Rb2CrI6 in Fm-3m
functional: r2SCAN+U+rVV10
V/N: 38.6 A^3/atom